Calculated properties

r²SCAN+rVV10 run on TlHgCl3 in Pnma, no. 62 finished: ΔEf = -1.00 eV/atom
DFT-r2SCAN run on UO3 in Pnma, no spin finished: ΔEf = -3.21 eV/atom; vs experimental value: UO3 (γ): formation enthalpy -1223.8 kJ/mol (298.15 K)
r²SCAN+U run on Cr3O5 in C2/c, no. 15 finished: ΔEf = -2.25 eV/atom
DFT-r2SCAN run on CaRh3B2 in P6/mmm, no. 191 finished: ΔEf = -0.69 eV/atom
DFT-r2SCAN run on TiW5C6 in R-3m finished: ΔEf = -0.27 eV/atom
DFT (LDA) run on Sc2PI2 in P-3m1, no. 164 finished: ΔEf = -1.48 eV/atom
r²SCAN+D4 run on high-temperature monoclinic BiPO4 finished: ΔEf = -2.14 eV/atom; vs experimental value: BiPO4 (monoclinic, P21/c): formation enthalpy -1173 kJ/mol
DFT-HSE06 run on Cs2SiF6 in Fm-3m, no. 225 finished: ΔEf = -3.31 eV/atom; vs experimental value: formation enthalpy -2801 kJ/mol, or -3.226 eV/atom (298 K)
DFT-r2SCAN run on Ti2MoCN2 in I4mm, no. 107 finished: ΔEf = -1.14 eV/atom
r²SCAN+rVV10 run on Rb3AgSn4 in Pmmn finished: ΔEf = -0.32 eV/atom
DFT-r2SCAN run on W2CoNiSi2 in Ama2, no. 40 finished: ΔEf = -0.39 eV/atom
DFT-r2SCAN run on SrRhIr in Imma, no. 74 finished: ΔEf = -0.31 eV/atom
r²SCAN+U run on LiMn2ScO6 in R3, no. 146 finished: ΔEf = -2.48 eV/atom
DFT-PBEsol run on α-MoB2 in P6/mmm finished: ΔEf = -0.34 eV/atom; vs experimental value: formation enthalpy -96.2 kJ/mol (hexagonal, 298 K)
WC run on PbRuPAs in P3m1, no. 156 finished: ΔEf = 0.10 eV/atom
DFT-r2SCAN run on sphene (CaTiSiO5) in C2/c, no. 15 finished: ΔEf = -3.32 eV/atom; vs experimental value: CaTiSiO5 (P21/c): formation enthalpy -2602.2 kJ/mol (298 K)
DFT-r2SCAN run on SrGeTeO6 in P312, no. 149 finished: ΔEf = -1.97 eV/atom
WC run on LuAuGe in P63mc, no. 186 (remark: doubtful: it includes the strain energy of another functional's geometry) finished: ΔEf = -0.80 eV/atom
DFT-PBE run on Zr6FeAl2 in P-62m, no. 189 finished: ΔEf = -0.31 eV/atom
DFT-r2SCAN run on V4MoO13 in P1, no. 1 finished: ΔEf = -2.37 eV/atom
rev-vdW-DF2 run on Na2Zn3PdCl12 in P-31m finished: ΔEf = -1.20 eV/atom
r²SCAN+U run on PbNiCo3O8 in C2/m, no. 12 finished: ΔEf = -1.07 eV/atom
HSE06+D3 run on Sb2Te2Se in R3m, no. 160 finished: ΔEf = -0.16 eV/atom
r²SCAN+rVV10 run on K3AcI6 in R-3 finished: ΔEf = -1.69 eV/atom